At the r2SCAN+D4 level, Po2Pt (space group P-3m1, #164) shows a cell volume V (3 atoms) of 83.40 Å³.

According to DFT (r2SCAN), Br6ClRb2W (space group I4_1/amd, #141) has a cell volume V of 1444 Å³, a number of formula units Z of 4 and a volume per atom of 36.11 Å³.

At the r2SCAN-L level, Al6NbZr (space group Cmmm, #65) shows a cell volume V of 262.8 Å³, a number of atoms in the cell of 16 and a volume per atom of 16.43 Å³.

At the SCAN level, ZrSi2-type hafnium disilicide shows a cell volume V of 191.4 Å³, a number of atoms in the cell of 12 and a volume per atom of 15.95 Å³.

At the DFT (r2SCAN) level, Pt7Ni (space group I4/mmm) (remark: not the ground state) shows a cell volume V of 237.5 Å³, a number of atoms in the cell of 16 and a volume per atom of 14.84 Å³.

According to PBE+D3(BJ), Sn4Pt4S8Te7Se (space group P3m1) has a cell volume V of 545.6 Å³ and a number of atoms in the cell of 24.

At the DFT (r2SCAN) level, MgNiZn4 (space group Pmma, #51) shows a cell volume V (12 atoms) of 171.4 Å³ and a volume per atom of 14.28 Å³.

At the DFT (r2SCAN) level, Al3InZn (space group Cm, #8) shows a cell volume V of 192.6 Å³ and a number of formula units Z of 2.

According to DFT-PBE, Ca2IP (space group R-3m, #166) has a cell volume V (hexagonal axes) of 361.0 Å³, a number of atoms in the cell of 12 and a volume per atom of 30.09 Å³.

According to DFT-PBEsol, Ge4Sn4SeS3Te4 (space group Pm) has a cell volume V of 405.9 Å³, a number of formula units Z of 1 and a volume per atom of 25.37 Å³.

According to r2SCAN+rVV10, GaSb3SnZn (space group I-4, #82) has a cell volume V of 1448 Å³ and a number of atoms in the cell of 48.

At the AM05 level, 3C-metallic silver shows a cell volume V (4 atoms) of 66.69 Å³.

At the DFT (r2SCAN) level, Ag3Ba2P4 (space group Ibam, #72) shows a cell volume V of 827.3 Å³ and a number of formula units Z of 4.

According to HISS, GeZn2 (space group Fm-3m, #225) has a cell volume V (12 atoms) of 214.0 Å³.

At the DFT-PBE level, AlN3Y2 (space group C2/m, #12) shows a cell volume V (Z = 4) of 315.8 Å³ and a volume per atom of 13.16 Å³.

According to DFT-PBE, Cr3CoPdNi (space group P4mm) (remark: doubtful) has a cell volume V (6 atoms) of 75.77 Å³.

At the SevenNet-l3i5+D3(BJ) (machine-learned potential) level, BiCl4Cu (space group C2/m, #12) shows a cell volume V of 302.5 Å³, a number of atoms in the cell of 12 and a volume per atom of 25.21 Å³.

According to PET-MAD-S 1.6 (machine-learned potential), Ca2PbSe4Sr (space group P2/m, #10) has a cell volume V of 225.8 Å³ and a number of formula units Z of 1.

At the DFT (r2SCAN) level, GaLiN4Si2 (space group Pc, #7) shows a cell volume V (Z = 2) of 158.6 Å³ and a volume per atom of 9.910 Å³.

According to DFT (r2SCAN), CaGePd2Si (space group I4mm, #107) has a cell volume V (Z = 2) of 179.9 Å³.

According to RPBE, titanium orthosilicate (TiSiO4) (space group Cmmm, #65) has a cell volume V (12 atoms) of 115.6 Å³.

According to DFT (r2SCAN), HfNb2O9Sr3 (space group Cmmm, #65) has a cell volume V of 401.7 Å³ and a number of formula units Z of 2.

At the PET-OMat-S (machine-learned potential) level, cadmium germanium diphosphide (CdGeP2) (space group R3m, #160) shows a cell volume V (hexagonal axes) of 286.4 Å³ and a number of atoms in the cell of 12.

According to r2SCAN+rVV10, At3CsV (space group P6_3/mmc, #194) has a cell volume V of 411.1 Å³ and a number of atoms in the cell of 10.

According to r2SCAN+U, CsMnCl4 (space group P21/c) has a cell volume V of 353.5 Å³ and a number of atoms in the cell of 12.

According to DFT (r2SCAN), BaCaH2O8P2 (space group P2_1/c, #14) has a cell volume V of 672.0 Å³, a number of formula units Z of 4 and a volume per atom of 12.00 Å³.

At the MACE-MPA-0 (machine-learned potential) level, Mo3Ta4 (space group C2/m, #12) shows a cell volume V of 237.9 Å³ and a number of formula units Z of 2.

According to GFN1-xTB (tight binding), Al2AsP (space group Pmc2_1, #26) has a cell volume V of 171.5 Å³ and a number of formula units Z of 2.

At the rev-vdW-DF2 level, AgAl2Cu (space group P4mm, #99) shows a cell volume V of 61.17 Å³, a number of formula units Z of 1 and a volume per atom of 15.29 Å³.

According to DFT (LDA), AsClGe3S2Sn (space group Pm, #6) has a cell volume V (Z = 1) of 173.8 Å³ and a volume per atom of 21.72 Å³.

At the DFT-PBEsol level, Co3Fe2Ge (space group P-3m1, #164) shows a cell volume V (Z = 1) of 67.02 Å³ and a volume per atom of 11.17 Å³.

At the DFT (r2SCAN) level, CaY5P2S4 (space group P-3m1) shows a cell volume V of 264.4 Å³ and a number of formula units Z of 1.